{"compound": "monoclinic Mg2CrN3", "space_group": "C2/c", "method": "PBEsol+DMFT", "electronic heat capacity coefficient [mJ/(mol K²)]": 50.574}
{"compound": "tetragonal ScTi3Rh4", "space_group": "P4/mmm", "method": "r2SCAN meta-GGA", "formation energy relative to the convex hull [meV per atom]": 43, "atomization energy per atom [eV per atom]": 5.82, "density of states at the Fermi energy [per eV per atom]": 0.99, "unrenormalised electronic heat capacity coefficient [mJ/(mol K²)]": 18.72, "D_calc [g cm⁻³]": 8.20}
{"compound": "rhombohedral HfV2CrC4", "space_group": "R3m", "method": "PBEsol+DMFT", "electronic heat capacity coefficient [mJ/(mol K²)]": 12.264}
{"compound": "hexagonal LuPdAl", "space_group": "P-62m", "method": "r2SCAN meta-GGA", "formation energy relative to the convex hull [meV per atom]": 16, "atomization energy per atom [eV per atom]": 4.91, "density of states at the Fermi energy [per eV per atom]": 0.57, "unrenormalised electronic heat capacity coefficient [mJ/(mol K²)]": 4.05, "D_calc [g cm⁻³]": 9.03}
{"compound": "rhombohedral MgPd4Ga3", "space_group": "R-3m", "method": "r2SCAN meta-GGA", "formation energy relative to the convex hull [meV per atom]": 31, "atomization energy per atom [eV per atom]": 3.98, "density of states at the Fermi energy [per eV per atom]": 0.30, "unrenormalised electronic heat capacity coefficient [mJ/(mol K²)]": 5.60, "D_calc [g cm⁻³]": 9.28}
{"compound": "hexagonal NaBeSb", "space_group": "P6_3/mmc", "method": "r2SCAN meta-GGA", "CV at 50 K [J/(mol K)]": 23.4, "CV at 100 K [J/(mol K)]": 43.2, "CV at 200 K [J/(mol K)]": 58.8, "CV at 298 K [J/(mol K)]": 65.7, "CV at 600 K [J/(mol K)]": 72.3, "CV at 1000 K [J/(mol K)]": 73.8}
{"compound": "tetragonal Cu5SnGe", "space_group": "P4/mmm", "method": "r2SCAN meta-GGA", "formation energy relative to the convex hull [meV per atom]": 81, "atomization energy per atom [eV per atom]": 3.72, "density of states at the Fermi energy [per eV per atom]": 0.28, "unrenormalised electronic heat capacity coefficient [mJ/(mol K²)]": 4.55, "D_calc [g cm⁻³]": 8.41, "heat of formation with spin-orbit effects included [eV per atom]": 0.082}
{"compound": "Pd4Sn3", "space_group": "I4/mmm", "method": "r2SCAN meta-GGA", "formation energy relative to the convex hull [meV per atom]": 124, "atomization energy per atom [eV per atom]": 4.13, "density of states at the Fermi energy [per eV per atom]": 0.34, "unrenormalised electronic heat capacity coefficient [mJ/(mol K²)]": 5.67, "D_calc [g cm⁻³]": 10.35, "heat of formation with spin-orbit effects included [eV per atom]": -0.382}
{"compound": "glassy silicon aluminum oxide (Al/(Si+Al) = 0.18)", "method": "r2SCAN+rVV10", "remark": "a learned potential made the glass", "phonon contribution to the entropy at 300 K [k_B per atom]": 1.71, "zero-point energy per atom [meV per atom]": 103}
{"compound": "trigonal NaAgCrBr6", "space_group": "P312", "method": "r2SCAN+U+rVV10", "formation energy relative to the convex hull [meV per atom]": 63, "density of states at the Fermi energy [per eV per atom]": 0.56, "unrenormalised electronic heat capacity coefficient [mJ/(mol K²)]": 11.79, "D_calc [g cm⁻³]": 4.49}
{"compound": "orthorhombic Ca2MnAlO5", "space_group": "Ima2", "method": "r2SCAN+U", "formation energy relative to the convex hull [meV per atom]": 3, "density of states at the Fermi energy [per eV per atom]": 0.06, "unrenormalised electronic heat capacity coefficient [mJ/(mol K²)]": 1.26, "D_calc [g cm⁻³]": 3.73}
{"compound": "C15 ScAl2", "space_group": "Fd-3m", "method": "r2SCAN meta-GGA", "formation energy relative to the convex hull [meV per atom]": 0.0, "atomization energy per atom [eV per atom]": 4.27, "density of states at the Fermi energy [per eV per atom]": 0.57, "unrenormalised electronic heat capacity coefficient [mJ/(mol K²)]": 4.02, "D_calc [g cm⁻³]": 3.05, "expt.": "density = 3.017 g/cm³ (X-ray density)"}
{"compound": "tetragonal W2Ru", "space_group": "P4/mmm", "system": "on the lattice of Ta2Ru", "method": "PBEsol+DMFT", "electronic heat capacity coefficient [mJ/(mol K²)]": 11.406}
{"compound": "monoclinic Bi3O4F", "space_group": "P2/c", "method": "r2SCAN meta-GGA", "phonon entropy Sph(50 K) [J/(mol K)]": 38.4, "phonon entropy Sph(100 K) [J/(mol K)]": 94.4, "phonon entropy Sph(200 K) [J/(mol K)]": 181.6, "phonon entropy Sph(298 K) [J/(mol K)]": 245.6, "phonon entropy Sph(600 K) [J/(mol K)]": 373.6, "phonon entropy Sph(1000 K) [J/(mol K)]": 472.8}
{"compound": "cubic ZnBe3Te4", "space_group": "P-43m", "method": "r2SCAN meta-GGA", "equilibrium volume at 300 K [Å³/atom]": 24.38, "ρ(300 K) [g cm⁻³]": 5.13, "static-lattice bulk modulus [GPa]": 57, "B(0 K) [GPa]": 56, "B(300 K) [GPa]": 55, "heat capacity Cp at 300 K [J/(mol K)]": 176.0}
{"compound": "monoclinic Ag2HgGeSeS3", "space_group": "Cm", "method": "a learned potential, harmonic, at constant volume, without any electrons' part, on a structure that the potential relaxed and DFT didn't", "MLIP harmonic CV(298 K) [J/(mol K)]": 184.8}
{"compound": "orthorhombic NbGa", "space_group": "Cmcm", "method": "r2SCAN meta-GGA", "formation energy relative to the convex hull [meV per atom]": 9, "atomization energy per atom [eV per atom]": 5.05, "density of states at the Fermi energy [per eV per atom]": 0.24, "unrenormalised electronic heat capacity coefficient [mJ/(mol K²)]": 1.12, "D_calc [g cm⁻³]": 8.20}
{"compound": "SrPtAl2Ge", "space_group": "I4mm", "method": "r2SCAN meta-GGA", "formation energy relative to the convex hull [meV per atom]": 0.0, "atomization energy per atom [eV per atom]": 4.58, "density of states at the Fermi energy [per eV per atom]": 0.29, "unrenormalised electronic heat capacity coefficient [mJ/(mol K²)]": 3.40, "D_calc [g cm⁻³]": 6.75, "heat of formation with spin-orbit effects included [eV per atom]": -0.868}
{"compound": "tetragonal Ag12Au3Sn", "space_group": "P4/mmm", "method": "r2SCAN meta-GGA", "formation energy relative to the convex hull [meV per atom]": 18, "atomization energy per atom [eV per atom]": 3.03, "density of states at the Fermi energy [per eV per atom]": 0.27, "unrenormalised electronic heat capacity coefficient [mJ/(mol K²)]": 10.1, "D_calc [g cm⁻³]": 11.75, "heat of formation with spin-orbit effects included [eV per atom]": -0.028}
{"compound": "orthorhombic Cu2CdSiS4", "space_group": "Pmn2_1", "method": "r2SCAN meta-GGA", "CV at 50 K [J/(mol K)]": 52.8, "CV at 100 K [J/(mol K)]": 102.4, "CV at 200 K [J/(mol K)]": 156.0, "CV at 298 K [J/(mol K)]": 176.0, "CV at 600 K [J/(mol K)]": 192.8, "CV at 1000 K [J/(mol K)]": 196.8}
{"compound": "trigonal Mg7Ag2Ga", "space_group": "P3m1", "method": "r2SCAN meta-GGA", "formation energy relative to the convex hull [meV per atom]": 78, "atomization energy per atom [eV per atom]": 2.13, "density of states at the Fermi energy [per eV per atom]": 0.34, "unrenormalised electronic heat capacity coefficient [mJ/(mol K²)]": 8.0, "D_calc [g cm⁻³]": 3.54}
{"compound": "Suzuki-type Li6MgBr8", "method": "r2SCAN meta-GGA", "CV at 50 K [J/(mol K)]": 138, "CV at 100 K [J/(mol K)]": 260, "CV at 200 K [J/(mol K)]": 336, "CV at 298 K [J/(mol K)]": 356, "CV at 600 K [J/(mol K)]": 369, "CV at 1000 K [J/(mol K)]": 372}
{"compound": "half-Heusler LiMgP", "method": "a learned potential, quasi-harmonic to first order, at constant pressure, without any electrons' part, on a structure that the potential relaxed and DFT didn't", "constant-pressure heat capacity at 300 K from a machine-learning potential [J/(mol K)]": 65.1}
{"compound": "orthorhombic CoAsTe", "space_group": "Pmn2_1", "method": "DFT (PBEsol)", "wavenumber of the lowest-lying optical phonon at the Brillouin zone centre (negative if imaginary) [1/cm]": 118.7, "average linear thermal expansion coefficient at 300 K [ppm/K]": 8.793, "overall Grueneisen parameter (T = 300 K)": 1.514, "heat capacity Cp at 300 K [J/(mol K)]": 70.95, "entropy (298.15 K) [J/(mol K)]": 90.21}
{"compound": "rhombohedral Ni3Pb2S2", "space_group": "R-3m", "method": "r2SCAN meta-GGA", "formation energy relative to the convex hull [meV per atom]": 4, "atomization energy per atom [eV per atom]": 4.02, "density of states at the Fermi energy [per eV per atom]": 0.46, "unrenormalised electronic heat capacity coefficient [mJ/(mol K²)]": 7.56, "D_calc [g cm⁻³]": 8.73, "heat of formation with spin-orbit effects included [eV per atom]": -0.346, "expt.": "density = 8.867 g/cm³ (β, shandite, X-ray)"}
{"compound": "cubic NaAlGe", "space_group": "F-43m", "method": "DFT (PBEsol)", "wavenumber of the lowest-lying optical phonon at the Brillouin zone centre (negative if imaginary) [1/cm]": 239.4, "average linear thermal expansion coefficient at 300 K [ppm/K]": 17.32, "overall Grueneisen parameter (T = 300 K)": 1.370, "heat capacity Cp at 300 K [J/(mol K)]": 70.56, "entropy (298.15 K) [J/(mol K)]": 88.77}
{"compound": "La3ZnGe3", "space_group": "Imm2", "method": "r2SCAN meta-GGA", "formation energy relative to the convex hull [meV per atom]": 37, "atomization energy per atom [eV per atom]": 4.40, "density of states at the Fermi energy [per eV per atom]": 0.44, "unrenormalised electronic heat capacity coefficient [mJ/(mol K²)]": 7.28, "D_calc [g cm⁻³]": 6.52}
{"compound": "orthorhombic K2MnS2", "space_group": "Ibam", "method": "r2SCAN+rVV10", "phonon entropy Sph(50 K) [J/(mol K)]": 20.5, "phonon entropy Sph(100 K) [J/(mol K)]": 62.5, "phonon entropy Sph(200 K) [J/(mol K)]": 129.5, "phonon entropy Sph(298 K) [J/(mol K)]": 175.0, "phonon entropy Sph(600 K) [J/(mol K)]": 259.5, "phonon entropy Sph(1000 K) [J/(mol K)]": 322.5}
{"compound": "MgZn2S3", "space_group": "Imm2", "method": "r2SCAN meta-GGA", "phonon entropy Sph(50 K) [J/(mol K)]": 15.6, "phonon entropy Sph(100 K) [J/(mol K)]": 50.4, "phonon entropy Sph(200 K) [J/(mol K)]": 117.0, "phonon entropy Sph(298 K) [J/(mol K)]": 168.0, "phonon entropy Sph(600 K) [J/(mol K)]": 265.8, "phonon entropy Sph(1000 K) [J/(mol K)]": 341.4}
{"compound": "rhombohedral TiZn6", "space_group": "R-3m", "method": "PBEsol+DMFT", "electronic heat capacity coefficient [mJ/(mol K²)]": 9.793}
{"compound": "NiPd6Ga2", "space_group": "Fmmm", "method": "r2SCAN meta-GGA", "formation energy relative to the convex hull [meV per atom]": 26, "atomization energy per atom [eV per atom]": 4.31, "density of states at the Fermi energy [per eV per atom]": 0.40, "unrenormalised electronic heat capacity coefficient [mJ/(mol K²)]": 8.37, "D_calc [g cm⁻³]": 10.86}
{"compound": "orthorhombic FeCoMn", "space_group": "Pnma", "method": "PBEsol+DMFT", "electronic heat capacity coefficient [mJ/(mol K²)]": 14.331}